compound & symmetry & theory & result \\
\hline
GdBi3O6 & Ia-3 & r2SCAN+rVV10 & volume of the unit cell 1326 Å³; number of formula units Z 8 \\
Na$_3$AlP$_2$ & #72 & SCAN+rVV10 & volume of the unit cell 523.6 Å³; number of formula units Z 4 \\
CaSiGe & #156 & PBE & unit cell volume (3 atoms) 68.18 Å³; volume per atom 22.73 Å³ \\
SnBi$_4$S$_7$ & #8 & PBEsol & conventional cell volume (24 atoms) 601.6 Å³ \\
AlBN$_2$ & #156 & PET-OMAD-S (machine-learned potential) & unit cell volume (Z = 1) 32.87 Å³ \\
CoIr$_2$PdGe$_4$ & #6 & r²SCAN & volume of the unit cell (8 atoms) 120.6 Å³ \\
Sn$_3$Si$_4$C$_3$ & #8 & LDA & unit cell volume 315.4 Å³; number of formula units Z 2 \\
Au$_4$Ag$_3$Sn$_2$ & #12 & MACE-MPA-0 (machine-learned potential) & unit-cell volume 349.1 Å³; number of atoms in the cell 18 \\